DFT results

Within BEEF-vdW, 2H-zinc(II) sulfide is found to have a unit cell volume (Z = 2) of 81.96 Å³ and a volume per atom of 20.49 Å³. LiLuF4 (space group I41/a) was studied in vdW-DF3-opt2, where its unit cell volume (24 atoms) equals 277.9 Å³ and its volume per atom equals 11.58 Å³.